Computed values

ScGa5As (space group Pmm2); r²SCAN; cell volume: 1436 Å³; number of formula units Z: 10
W9C (space group C2/m); r²SCAN; cell volume V (60 atoms): 892.2 Å³; volume per atom: 14.87 Å³